Formula & Space group & Theory & Remark & Result \\
\hline
Pb$_2$CdMgN$_4$ & I$\bar{4}$ & PBEsol & - & unit cell volume 254.9 Å³; number of formula units Z 2 \\
NbZnF$_6$ & Fm$\bar{3}$m & r2SCAN & - & unit cell volume 511.4 Å³; number of atoms in the cell 32 \\
Pd$_6$S & R$\bar{3}$m & mBEEF & - & unit cell volume (hexagonal axes, 21 atoms) 309.8 Å³ \\
antimony & Fm$\bar{3}$m & PBE & - & unit cell volume (4 atoms) 109.7 Å³ \\
Sr$_3$BPO$_3$ & P6$_3$/mmc & PBEsol & - & unit cell volume (16 atoms) 298.1 Å³ \\
InHf$_3$N$_4$ & Pm$\bar{3}$m & PBEsol & - & unit cell volume 94.83 Å³; number of formula units Z 1 \\
Al$_{12}$NbZr$_3$ & P4mm & r2SCAN & - & unit cell volume (16 atoms) 269.4 Å³ \\
Hf$_2$Ti$_4$CN & P$\bar{3}$m1 & LDA & - & unit cell volume (Z = 1) 114.0 Å³; volume per atom 14.25 Å³ \\
MnTi2O6 & Pnnm & r2SCAN & - & unit cell volume 180.4 Å³; number of formula units Z 2; volume per atom 10.02 Å³ \\
FeVSb & P6$_3$/mmc & OFR2 & doubtful & unit cell volume 86.38 Å³; number of atoms in the cell 6; volume per atom 14.40 Å³ \\
monoclinic ScAlSe₂O₆F₂ & Pm, #6 & PBEsol & - & unit cell volume (12 atoms) 156.4 Å³ \\
TaCu$_3$TeS$_3$ & R3m & HSE06 & - & unit cell volume (hexagonal axes) 550.8 Å³; number of atoms in the cell 24 \\
Ti$_2$TaHfGe$_4$Si$_4$ & C222 & PET-MAD-S 1.6 (machine-learned potential) & - & unit cell volume 371.3 Å³; number of atoms in the cell 24 \\
YLuO$_2$S & P3m1 & r2SCAN & - & unit cell volume 79.50 Å³; number of atoms in the cell 5 \\
Cu$_6$PdGe & P$\bar{6}$m2 & r2SCAN+rVV10 & - & unit cell volume 98.32 Å³; number of formula units Z 1; volume per atom 12.29 Å³ \\
ReAlSi & Imm2 & r2SCAN+rVV10 & - & unit cell volume (18 atoms) 241.0 Å³ \\
c-boron nitride & - & CHGNet 0.3.0 (machine-learned potential) & - & unit cell volume 47.53 Å³; number of atoms in the cell 8; volume per atom 5.941 Å³ \\
RaLi$_2$GeTe$_3$Se & Cm & r2SCAN & - & unit cell volume (Z = 2) 510.2 Å³ \\
Hg$_2$CdTe$_3$ & F222 & Stillinger-Weber (force field) & doubtful: it relaxed to a cell whose proportions differ from the given one's by over 8% & unit cell volume (24 atoms) 676.4 Å³ \\
Al$_3$Pt$_5$ & Cmmm & PBE & - & unit cell volume 238.4 Å³; number of formula units Z 2 \\
Cu$_2$Ge$_2$Te$_3$ & P3$_1$ & r2SCAN+rVV10 & - & unit cell volume 1086 Å³; number of atoms in the cell 42 \\
HgZn$_3$Se$_4$ & P$\bar{4}$3m & Stillinger-Weber (force field) & - & unit cell volume 191.9 Å³; number of atoms in the cell 8 \\
Mg$_5$Se$_2$STe$_2$ & Cm & r2SCAN & - & unit cell volume 564.3 Å³; number of formula units Z 2 \\
VCoLa$_2$O$_6$ & P$\bar{1}$ & r2SCAN+U & - & unit cell volume (20 atoms) 241.4 Å³ \\
TiRbSe$_2$ & R$\bar{3}$m & r2SCAN & - & unit cell volume (hexagonal axes, 12 atoms) 305.4 Å³; volume per atom 25.45 Å³ \\
VTi$_3$Ta$_2$C$_3$ & P3m1 & PET-OMAD-S (machine-learned potential) & - & unit cell volume 114.8 Å³; number of formula units Z 1 \\
Rb$_2$SeO$_2$F$_4$ & I4/mmm & r2SCAN+D3(BJ) & - & unit cell volume 305.4 Å³; number of formula units Z 2; volume per atom 16.97 Å³ \\
IrLuC & P4$_2$/mmc & r2SCAN+rVV10 & - & unit cell volume 91.86 Å³; number of atoms in the cell 6 \\
Re$_5$Ta$_2$ & C2/m & PET-OMAD-S (machine-learned potential) & - & unit cell volume 215.3 Å³; number of formula units Z 2; volume per atom 15.38 Å³ \\
strontium zinc oxide & Pnma & MACE-MPA-0 (machine-learned potential) & - & unit cell volume (16 atoms) 228.5 Å³; volume per atom 14.28 Å³ \\
VTiHf$_2$O$_8$ & Cm & PBEsol & - & unit cell volume (Z = 2) 311.3 Å³ \\
NiCo$_3$AgNb & R3m & HSE06 & doubtful: the cells may be in different spin or electronic states, so their differences needn't come from the stated change & unit cell volume (hexagonal axes) 239.1 Å³; number of formula units Z 3 \\